Simulation summary

Formula  Space group  Functional  Result
ZrTe2Cl2  C2/m  r2SCAN+D3(BJ)  unit cell volume (Z = 4) 558.5 Å³
LuCuO3  Ama2  r2SCAN+U  unit-cell volume 231.6 Å³; number of atoms in the cell 20
Fe2TiO5 (iron(III) titanate)  C2/c  r2SCAN+U  unit cell volume (Z = 4) 335.7 Å³
YFe2Si2  I4/mmm  SevenNet-l3i5 (machine-learned potential)  conventional cell volume (Z = 2) 150.0 Å³
cubic perovskite caesium calcium fluoride  Pm-3m  r2SCAN+rVV10  unit cell volume (Z = 1) 90.50 Å³
YPt2Al9  I4_1/amd  r2SCAN meta-GGA  cell volume (48 atoms) 799.7 Å³
yttrium aluminum garnet (Y3Al5O12)  -  HSE06+D3  unit cell volume (Z = 8) 1688 Å³; volume per atom 10.55 Å³
VOCl (vanadium oxymonochloride)  C2/m  rVV10  unit-cell volume 196.6 Å³; number of atoms in the cell 12
Ti2InSn  I4/mmm  r2SCAN meta-GGA  conventional cell volume 154.4 Å³; number of atoms in the cell 8
Mg2SnGeO6  C2/m  r2SCAN meta-GGA  unit cell volume (20 atoms) 199.8 Å³
AsSe2  C2/m  rev-vdW-DF2  volume of the unit cell 592.3 Å³; number of atoms in the cell 24
SiSeS  P2_1/c  r2SCAN+rVV10  unit cell volume 299.9 Å³; number of formula units Z 4; volume per atom 24.99 Å³
HfZr3N2  Amm2  MACE-MPA-0 (machine-learned potential)  conventional cell volume 192.8 Å³; number of atoms in the cell 12
Cs2RuZnC6N6  Fm-3m  HSE06 hybrid DFT  unit-cell volume 1207 Å³; number of atoms in the cell 64; volume per atom 18.86 Å³
CuAu-ordered GaAs0.5P0.5  P-4m2  PET-OMAD-S (machine-learned potential)  volume of the unit cell 85.48 Å³; number of atoms in the cell 4
Li2ZnGeO4  Pc  r2SCAN meta-GGA  volume of the unit cell 172.5 Å³; number of atoms in the cell 16; volume per atom 10.78 Å³
MnZnPd2  Pmmm  GGA-PBE  unit cell volume 58.98 Å³; number of formula units Z 1
Y4SnN2S  P-6m2  HSE06 hybrid DFT  cell volume 153.3 Å³; number of formula units Z 1; volume per atom 19.17 Å³
FeNi  Pm-3m  GGA-PBEsol  volume of the unit cell 22.11 Å³; number of formula units Z 1; volume per atom 11.05 Å³
BiSbOSe2  C2/m  HSE06+D3  unit cell volume (Z = 4) 458.6 Å³
ZrNiSi  Imma  rev-vdW-DF2  unit cell volume 172.2 Å³; number of atoms in the cell 12
BaSr2ZrAl2O9  P-3m1  GGA-PBEsol  conventional cell volume (Z = 1) 182.4 Å³
chromium aluminium carbide MAX phase  -  BLYP  unit cell volume 92.64 Å³; number of atoms in the cell 8
Hf2TiSnO8  P2  SevenNet-0 (machine-learned potential)  volume of the conventional unit cell (Z = 1) 143.4 Å³